Compound; Symmetry; Case; Method; Remark; Result
MgCoTeO6; P312; -; r²SCAN+U; -; "shortest Co–O bond length 1.87 Å; shortest Te–O bond length 1.92 Å; shortest Mg–O bond length 2.13 Å"
HfO3Sn; R3m, #160; initial space group R3m; LDA; -; heat of formation -2.93 eV atom⁻¹
Sr(001) on C(001) (diamond structure); -; -; r²SCAN+rVV10 with HSE06 band edges; -; n-type Schottky barrier height 3.97 eV
Ti2NbAlB8; P6/mmm; -; r²SCAN; -; ρλ product along the least favorable axis 26.6 ×10⁻¹⁶ Ω m²
copper(I) bromide (110) [F-43m]/argon(100) [Fm-3m] stack, fit 2; -; -; r²SCAN+rVV10; -; "ideal work of separation 0.0882 J/m^2; shortest film–substrate distance 3.60 Å; potential step due to the interface dipole 0.0564 eV"
HfN4Ti3; P63/mmc, #194; -; r²SCAN; -; B0 286 GPa
Ba2Ge5N8; Pmn21, #31; valence-band holes; r²SCAN with spin–orbit coupling; -; "thermoelectric power at 900 K and a carrier density of 1e+18 cm⁻³ 766 μV K⁻¹; thermoelectric power at 900 K and a carrier density of 1e+19 cm⁻³ 568 μV K⁻¹; thermoelectric power at 900 K and a carrier density of 1e+20 cm⁻³ 369 μV K⁻¹; thermoelectric power at 900 K and a carrier density of 1e+21 cm⁻³ 169 μV K⁻¹"
BLaMoO6; P21, #4; -; r²SCAN shifted to the HSE06 gap; -; "zero-frequency electronic refractive index 2.00; high-frequency dielectric constant 4.02; refractive index at 589 nm 2.05; birefringence in the long-wavelength limit 0.015; birefringence value (Δn) at λ = 589 nm 0.016; Abbe number (νd) 32"
BaF2O7Si2Y2; P-1, #2; temperature: 600 K; r²SCAN; -; "intragrain lattice thermal conductivity along a for a grain size of 100 nm 1.5 W/mK; b-axis κph within one 100 nm crystallite 1.7 W/mK; κL ∥ c (within one 100 nm grain) 1.7 W/mK"
Ca2BrClF2; P4mm; -; r²SCAN+rVV10; -; "root-mean-square displacement of fluorine along the c axis at 298 K 0.114 Å; root mean square atomic displacement (F, ⊥ c, 298 K) 0.092 Å"
zincblende magnesium selenide; F-43m, #216; Mg(i), optimal growth conditions for forming the defect; r²SCAN+rVV10 with HSE06 band edges; further charges may be stable; defect formation enthalpy with the Fermi energy at midgap 0.17 eV
C10H10Cl10Cu3N2; P-1, #2; -; r²SCAN+rVV10; -; "C 2p orbital occupancy per atom 2.6; normalized first moment of the occupied C 2p projected density of states about the VBM -5.56 eV; Cl 3p orbital occupancy per atom 5.4; normalized first moment of the occupied Cl 3p projected density of states about the VBM -2.37 eV"
Cd3MgS4; R3m, #160; (10-10)-plane biaxial strain: -1.5%; HISS; -; softest optical mode frequency at q = 0 (negative if unstable) 35.63 cm-1
CeZnSbN; P4/nmm; -; r²SCAN; -; "electron density-of-states effective mass 16 m₀; conduction band effective density of states Nc at room temperature 1.5e+21 cm^-3; energy offset of the second conduction band from the first 0.00 eV; hole effective mass 0.54 m₀; density of states effective mass of holes 1.4 m₀; effective density of states in the valence band at room temperature 4e+19 cm^-3"
MgNi4O8; R-3m; -; HSE06; -; "high-frequency dielectric constant 6.67; optical refractive index 2.58; optical anisotropy Δn 0.868; below-gap reflectance 0.195; electronic polarizability volume 20.9 Å³ per formula unit"
Cu9EuMg2; P63/mmc, #194; -; r²SCAN; -; "first-neighbor distance r(Cu–Cu) 2.44 Å; shortest Mg–Cu bond length 2.85 Å; shortest Eu–Cu bond length 2.90 Å"